Computed values

Q: What does r²SCAN give for suanite (Mg2B2O5)?
A: The shear elastic modulus is 67.3 GPa, the Young's modulus is 172 GPa, the Poisson ratio (ν) is 0.28, the crystal density is 2.91 g/cm3, the K is 126 GPa and the universal anisotropy index A^U is 0.68.
In experiments on it, the density is 2.91 g/cm³ (suanite). In experiments on Mg2B2O5 (phase not stated), the Young's modulus is 264.6 GPa (single crystal, whiskers, presumably along whisker axis).

Q: What does r²SCAN give for Ba3MgTaNbO9 (space group P3m1, No. 156)?
A: The constant-volume specific heat capacity at 298 K is 0.354 J g⁻¹ K⁻¹.

Q: What does r²SCAN give for ScCo2P2 (space group I4/mmm, No. 139) (remark: metallic, and in good metals electrons carry most of the heat)?
A: The bulk-to-shear modulus ratio is 1.68, the longitudinal sound velocity vL is 7.35 km/s, the shear sound velocity is 4.23 km/s, the Debye sound velocity vD is 4.70 km/s, the Debye temperature θD is 601 K and the amorphous limit of the lattice thermal conductivity is 1.6 W/mK.

Q: What does r²SCAN give for Cu2MgSn3S8 (space group R-3m, No. 166) (for T = 300 K)?
A: The lattice thermal conductivity κL in the a direction is 2.0 W/mK, the κ_lat (b axis) is 2.0 W/mK and the lattice part of the thermal conductivity along c is 1.7 W/mK.

Q: What does r2SCAN+rVV10 give for Tl2IrBr2Cl4 (space group C2/m)?
A: The Tl 6s partial density of states at the Fermi level per eV per Tl atom is 0.12, the Tl 6p partial density of states at the Fermi level per eV per Tl atom is 0.055, the Ir 5d partial density of states at the Fermi level per eV per Ir atom is 2.70, the Br 4p partial density of states at the Fermi level per eV per Br atom is 0.43 and the Cl 3p partial density of states at the Fermi level per eV per Cl atom is 0.36.

Task: estimate the HSE result for C13H18N2O4S (space group P-1, No. 2).
Answer: theoretical direct gap Eg^dir 4.85 eV and theoretical energy gap including spin-orbit interaction 4.83 eV

Q: What does r2SCAN+U give for Sr2NiWO6 (space group C2/m, No. 12)?
A: The E above hull is 0.0 meV per atom and the crystal density is 6.94 g/cm3.
Experimentally, Sr2NiWO6 (tetragonal double perovskite, I4/m) has a density of 6.97 g/cm³ (powder, nanostructure, 292 K, X-ray density, nanocrystalline, 49 nm crystallites, XRD Rietveld refinement).

Q: What does r2SCAN with hybrid band edges give for a GaN channel with a Tb0.8Mg0.2O1.4 dielectric (remark: a learned potential made the glass; 4f levels left out)?
A: The valence-edge offset (barrier for holes) is 1.146 eV.

Task: estimate the r2SCAN with HSE06 band edges result for Al on Mg's site in Mg3ZnS4 (space group P-43m) (in the growth that favours it most).
Answer: formation energy for EF in the middle of the band gap -0.62 eV

Task: estimate the r²SCAN result for Ag3RhCl6 (space group P21/c, No. 14).
Answer: theoretical VBM–CBM gap 1.37 eV

Task: estimate the r2SCAN+rVV10 result for MgInGaSe4 (space group I-4, No. 82).
Answer: 4p-projected electron count per Se site in the occupied bands 4.7 and mean energy of the filled selenium 4p states measured from the valence band edge -1.78 eV

Q: What does r2SCAN+rVV10 give for Ge2Te3 (space group Cc, No. 9)?
A: The B0 is 17 GPa.